Crystal  Space group  Case  Method  Remark  Result
CoRhAl2  P4/mmm  -  r²SCAN  -  (ρλ)_max (worst transport axis) 29.3 ×10⁻¹⁶ Ω m²
In1 Pd14 Ti1  #123  -  r²SCAN  -  real part of the dielectric function at 633 nm -15; imaginary permittivity ε″ at 633 nm 25
Ba1 Co2 O8 P2  #14  -  r²SCAN+U  -  mean Co spin moment together with the spin it induces in its surroundings 3 Bohr magnetons
Be2 F8 Sr1 Zn1  #12  -  r²SCAN shifted to the HSE06 gap  -  direct-transition absorption onset at α = 1 × 10⁴ cm⁻¹ 9.20 eV; theoretical E_onset − Eg 0.70 eV; direct-transition absorption onset at α = 10 × 10⁴ cm⁻¹ 10.22 eV; α_dir(589 nm) 0.00 per μm; maximum theoretical PV efficiency for a 0.5-micrometer-thick absorber (direct absorption only) 0.0 %
Ag1 Al1 Mo2 O8  #15  -  r²SCAN  -  principal component of the electric field gradient at the molybdenum site 4.26 ×10²¹ V/m²; quadrupole asymmetry parameter for molybdenum 0.40; absolute value of the nuclear quadrupole coupling constant of molybdenum 2.26 MHz; highest Mo NQR frequency 0.660 MHz
Se1 Ta1 Te3 Zr1  #156  ε_biax = +1% in the (0001) plane  rev-vdW-DF2  -  average volume per atom 28.3 A^3/atom
In2 Pd1  #140  -  r²SCAN  -  principal component of the electric field gradient at the palladium site -5.45 ×10²¹ V/m²; quadrupole asymmetry parameter for palladium 0.00; absolute value of the nuclear quadrupole coupling constant of palladium 87.0 MHz; highest Pd NQR frequency 26.1 MHz; principal component of the electric field gradient at the indium site -11.6 ×10²¹ V/m²; quadrupole asymmetry parameter for indium 0.49
Ni2CuGa  P4/mmm  +2.25% shear strain between [110] and [001]  GGA-PBEsol  -  near-Fermi-level density of states (DOS, window half-width ≈ 0.2 eV) 0.320 states/eV per atom; E_strain 2.270 meV/atom; shear component of the stress tensor 2.861 GPa
Au1 Ca8 Pd5 Zn2  #42  ordered Fmm2 structure with 50% unlike-atom pairs  HSE06  -  theoretical energy gap 0.00 eV
HfIr3  Pm-3m  -  r²SCAN  -  bare Drude plasma energy 6.05 eV; energy of the lowest-lying plasmon 10.33 eV; solar-weighted absorptance of an optically thick sample 41 %; visible transmittance T_vis at a film thickness of 10 nm 24 %; mean ε2 over 800–2500 nm (interband only, no Drude term) 33
O3 Pt1 Sr1  #63  -  HSE06  -  theoretical energy gap 2.88 eV
Mn1 O24 Pb8 Ti7  #99  -  r²SCAN  -  D_calc 7.84 g cm⁻³; energy relative to competing phases 18 meV/atom; cohesive energy per atom 5.60 eV atom⁻¹
Co2 Mn1  #227  -  r²SCAN  -  bare Drude plasma energy 6.23 eV; energy of the lowest-lying plasmon 8.70 eV; localized surface plasmon resonance quality factor −ε1/ε2 at 633 nm 0.13; solar-weighted absorptance of an optically thick sample 36 %; visible transmittance T_vis at a film thickness of 10 nm 20 %; mean ε2 over 800–2500 nm (interband only, no Drude term) 22
Mg1 Ru5 V4(001) surface  #123  -  the study of adsorption in HSE06 (starting from r²SCAN's structures)  -  E_ads(O) from HSE06 -1.307 eV
NiCo2SnO6  Pc  -  r²SCAN+U+rVV10  -  net spin moment 0.20 μB per atom
Y3Ru  Pnma  -  r²SCAN  -  E_f -0.29 eV atom⁻¹
Cu2SiSe3  Cc  P on Si's site, in the growth that favours it most  r²SCAN with HSE06 band edges  -  formation energy at the VBM for charge state +1 1.20 eV; formation energy at the VBM for charge state 0 1.64 eV; formation energy at the VBM for charge state -1 2.48 eV
B1 La2 Pt6 Zn1  #166  -  r²SCAN  -  reflectance at a wavelength of 450 nm 50 %; reflectance at a wavelength of 550 nm 56 %; reflectance at a wavelength of 633 nm 52 %; reflectance at a wavelength of 650 nm 52 %
orthorhombic yttrium trifluoride  -  F vacancy (V_F) diffusion, ion charge: -1, path: the easiest  r²SCAN on a learned potential's paths  -  migration energy barrier 0.17 eV
AgSnO(PO4)  C2/c  Sn vacancy  r²SCAN with HSE06 band edges  further charges may be stable  no. of unpaired electrons for defect charge -2 0.00; no. of unpaired electrons for defect charge -3 1
C4 Ge1 Si3 Ta2  #119  ε_biax = -3% in the (110) plane  MS2  -  near-Fermi-level density of states (DOS, window half-width ≈ 0.2 eV) 0.531 states/eV per atom
Au1 Cu2 Ni1  #47  -  r²SCAN  -  ⟨q_Bader⟩(Ni) 0.03 e; ⟨q_Bader⟩(Cu) 0.19 e; ⟨q_Bader⟩(Au) -0.40 e
(C6H18N2)Cl2  P-1  -  r²SCAN+rVV10  -  per-atom electron population of the occupied C(2p) states 3.1; centre of gravity of the occupied C 2p states with respect to the top of the valence band -4.83 eV; per-atom electron population of the occupied H(1s) states 0.6; centre of gravity of the occupied H 1s states with respect to the top of the valence band -4.96 eV; per-atom electron population of the occupied N(2p) states 3.0; centre of gravity of the occupied N 2p states with respect to the top of the valence band -6.36 eV
As3 Sc2 Ti1  #139  -  r²SCAN  -  hydrostatic bulk modulus 99.0 GPa
Br1 Cu1 La1 Nb2 O7  #123  -  HSE06  -  theoretical energy gap 1.82 eV
GeSi3  P2/m  -1.5% biaxial strain in the (010) plane, other dimensions held  r²SCAN+rVV10  -  E_strain 7.043 meV/atom; average in-plane normal stress (+ tensile, − compressive) -3.758 GPa
Co1 Ga2 La1 Rh1  #11  -  r²SCAN  -  average volume per atom 18.0 A^3/atom
C1 Hf1 N3 Zr3  #221  -  r²SCAN-L  -  average volume per atom 12.2 A^3/atom
Cs1 O19 P5 Ti3  #8  -  r²SCAN shifted to the HSE06 gap  -  long-wavelength limit of the optical refractive index n∞ 1.75; ε_inf 3.05; real part of the complex refractive index at 589 nm 1.79; long-wavelength refractive-index anisotropy 0.045; birefringence value (Δn) at λ = 589 nm 0.053; Vd 26
Y16Se16F15  Pm  -  r²SCAN  -  average volume per atom 21.9 A^3/atom
La1 Ni1 Rh1 Sb1 Sn1  #129  Mössbauer signal from 121Sb nuclei  r²SCAN  -  Sb isomer shift relative to InSb 0.59 mm/s; nuclear quadrupole coupling constant of antimony 7.84 mm/s; principal component of the electric field gradient at the antimony site -17.9 ×10²¹ V/m²; quadrupole asymmetry parameter for antimony 0.00
Al5 In1 P5 Sb1  #8  -  GGA-PBEsol  doubtful  hole eff. mass (directional harmonic avg.) 0.283 m_0